First-principles data

Task: estimate the r2SCAN meta-GGA result for Mg2Ir (space group I4/mmm).
Answer: states at the Fermi level per eV per atom of its element (Ir 5d) 0.25

Q: What does r2SCAN + spin-orbit coupling give for FrGaSeS (space group P-1)?
A: The valence spin splitting is 0.00 meV, the valence spin splitting coefficient α is 0.00 eV Å, the conduction spin splitting is 0.00 meV and the conduction spin splitting coefficient α is 0.00 eV Å.

Q: What does r2SCAN+U give for Sr2Co2O5 (strontium cobalt oxide) (space group Pm)?
A: The electrons per atom (filled shells, Co 3d) is 7.0, the band centre from the Fermi level (filled shells, Co 3d) is -4.10 eV, the electrons per atom (filled shells, O 2p) is 5.2 and the band centre from the Fermi level (filled shells, O 2p) is -2.72 eV.

Q: What does r2SCAN meta-GGA give for HfZr3Ag8 (space group Immm) (on the lattice of HfZr3Pd8)?
A: The lowest optical phonon at the zone centre (negative if imaginary) is -36.58 cm⁻¹.

Task: estimate the r2SCAN+rVV10 result for Ca2IrZn (space group R3m).
Answer: reflectance (450 nm) 54 %, reflectance (550 nm) 51 %, reflectance (633 nm) 51 % and reflectance (650 nm) 51 %

Task: estimate the HSE06 hybrid DFT result for MnVO3 (manganese vanadium oxide) (space group Cmcm).
Answer: calculated least direct gap 3.49 eV

Task: estimate the a hydrogen-like model (on r2SCAN+rVV10's band mass) result for a Be_i center in HgIn4As4Se (space group R3m) (remark: a hydrogen-like estimate).
Answer: defect's donor level, below the conduction-band bottom 0.00 eV and defect's deepest level, from the nearer band edge 0.01 eV

Task: estimate the r2SCAN meta-GGA result for Ti8Al2C3N3 (space group P-3m1).
Answer: absorption of a small sphere in water (400 to 700 nm) 15 μm²/μm³ and absorption of a small sphere in water (700 to 1350 nm) 4.5 μm²/μm³

Task: estimate the r2SCAN+U result for Ni3O(OH)4 (space group Pnma).
Answer: net magnetic moment 0.00 μB per atom

Q: What does r2SCAN+rVV10 give for calcium borohydride diammoniate (space group Pbcn)?
A: The layer spacing in the crystal is 6.02 Å and the shortest contact between layers is 2.25 Å.

Task: estimate the r2SCAN meta-GGA result for Y3Cu2Si4 (yttrium copper silicide) (space group C2/m).
Answer: interband ε2 (3 eV) 11 and interband ε2 (5 eV) 9.8

Q: What does r2SCAN+rVV10 shifted to the HSE06 gap give for C32H24Cl2Cu2N4O6 (space group P-1)?
A: The refractive index at long wavelengths is 1.81, the electronic permittivity is 3.27, the refractive index at 589 nm is 1.85, the birefringence at long wavelengths is 0.482, the birefringence at 589 nm is 0.533 and the Abbe number is 24.